DFT results

r2SCAN gives Y2PdZn3 in Pmm2 an absorption of a small sphere in water (400 to 700 nm) of 35 μm²/μm³ and an absorption of a small sphere in water (700 to 1350 nm) of 4.1 μm²/μm³.

HSE06 + SOC predicts that TaNiTe5 in Cmcm has a undoped conductivity over relaxation time (a, 300 K) of 340 ×10¹⁸ per Ω m s, a undoped conductivity over relaxation time (a, 600 K) of 340 ×10¹⁸ per Ω m s, a undoped conductivity over relaxation time (a, 900 K) of 330 ×10¹⁸ per Ω m s, a undoped conductivity over relaxation time (b, 300 K) of 28 ×10¹⁸ per Ω m s, a undoped conductivity over relaxation time (b, 600 K) of 29 ×10¹⁸ per Ω m s and a undoped conductivity over relaxation time (b, 900 K) of 30 ×10¹⁸ per Ω m s.

r2SCAN+rVV10 predicts that RbAgUS3 in Cmcm has an energy above hull of 0.0 meV/atom, a cohesive energy of 4.61 eV/atom and a density of 5.67 g/cm³.

HSE06 gives Mo3Se2S4 in P-6m2 a calculated band gap of 1.21 eV.

r2SCAN predicts that VFeIrGa in F-43m has an interband ε2 (0.5 eV) of 52, an interband ε2 (0.75 eV) of 46, an interband ε2 (1 eV) of 39, an interband ε2 (1.25 eV) of 37, an interband ε2 (1.5 eV) of 31 and an interband ε2 (2 eV) of 27.

r2SCAN+rVV10 gives Ca12As6N in R-3 an energy above hull of 111 meV/atom, a cohesive energy of 3.79 eV/atom and a density of 2.93 g/cm³.

HSE06 gives the (11-20) facet of Mg2CdZnO4 in P3m1 (slab thickness = 6.7 Å) a surface energy of 1.03 J/m2.

r2SCAN predicts that Cs2TeI6 in Fm-3m (remark: without LO-TO splitting) has a highest zone-center phonon of 156 cm-1.

r2SCAN gives Ti4GaAs in P4/mcc a nearest neighbours (As–As) of 2.55 Å, a nearest neighbours (Ga–Ga) of 2.55 Å and a nearest neighbours (Ti–Ti) of 2.64 Å.

r2SCAN predicts that Sn2P3O10 in P2_1/m (remark: has imaginary modes; may be too low, without LO-TO splitting) has a highest phonon frequency of 1176 cm-1.

HSE06 predicts that the point defect Cd(i) in cadmium monoxide in Fm-3m (remark: further charges may be stable) has a transition level above valence band (+2/+1) of 0.87 eV, a transition level below conduction band (+2/+1) of 0.03 eV, a transition level above valence band (+1/0) of 0.90 eV and a transition level below conduction band (+1/0) of 0.00 eV.

r2SCAN+rVV10 gives Mg2SnBr6 in P-31m an electron mass (in the ab plane) of 0.54 m_e and an electron mass (along c) of 14 m_e.

r2SCAN+rVV10 gives melt-quenched amorphous B2O3-SiO2-Na2O (molar ratio 57.4:36.1:6.6) (remark: a learned potential made the glass) a density of 2.10 g/cm³.

r2SCAN with HSE06's shift predicts that melt-quenched amorphous Zr0.7Sr0.3O1.24N0.31 (remark: a learned potential made the glass) has a calculated Tauc gap of 3.768 eV and a refractive index at 633 nm of 2.198.

r2SCAN+U shifted to the HSE06 gap gives Cu2NiF6 in C2/m a refractive index at 589 nm (at 35° from a) of 1.52, a refractive index at 589 nm (at 40° from c) of 1.60 and a refractive index at 589 nm (along b) of 1.63.

r2SCAN gives aluminum nitride (000-1) covered by ScNiSi an interface energy of 1.87 J/m².